Task: estimate the GW (G0W0 from r²SCAN) result for cubic antiperovskite Ca3PN.
Answer: theoretical Eg 2.07 eV

Task: estimate the r²SCAN+SOC result for NiIr3 (Cmmm).
Answer: magnetic anisotropy constant K 5.11 MJ/m³, MCA energy 1.7 meV per magnetic atom, magnetocrystalline anisotropy field μ₀H_A 28 T, magnetic hardness parameter κ 5.61, theoretical maximum energy product 41 kJ/m³ and spin magnetization 0.45 T

Task: estimate the r2SCAN result for Ta3SiC (Cmcm).
Answer: a-axis CTE at 300 K 2.6 ppm/K, b-axis CTE at 300 K 7.8 ppm/K and axial thermal expansivity αc at 300 K 6.5 ppm/K

Task: estimate the HSEsol result for ordered GeTe0.5Se0.5 (R3m).
Answer: theoretical direct gap Eg^dir 1.00 eV, theoretical fundamental gap including spin–orbit effects 0.28 eV, density 5.64 g/cm3 and decomposition energy (negative if stable) 14 meV per atom

Q: What does r2SCAN give for Hf2Mn3Si (C2/m)?
A: The ρλ along the worst axis is 16.8 ×10⁻¹⁶ Ω m² and the spin polarization P of the electric current is 25 %.

Q: What does r²SCAN+U+rVV10 give for WTeCl9 (P-1)?
A: The W-site μ_spin magnitude (incl. SOC) is 0.58 μB and the net μ_spin (SOC) is 0.95 μB per formula unit.

Task: estimate the r2SCAN result for BiZrTaO6 (P-31c).
Answer: average Bi vibrational frequency ωav 79 cm^-1, average Zr vibrational frequency ωav 219 cm^-1, average Ta vibrational frequency ωav 167 cm^-1 and average O vibrational frequency ωav 415 cm^-1

Task: estimate the r²SCAN+U+rVV10 shifted to the HSE06 gap result for Fe3Cl8 (C2/m).
Answer: zero-frequency electronic refractive index 1.93, clamped-ion dielectric permittivity ε(∞) 3.71, refractive index at a wavelength of 589 nm 2.06, birefringence in the long-wavelength limit 0.183, 589 nm birefringence 0.299 and direct absorption onset at α = 1 μm⁻¹ 2.63 eV